Computed values

[GW (G₀W₀@r2SCAN)] Y5N3O3 in Pmm2: calculated smallest direct gap = 3.444 eV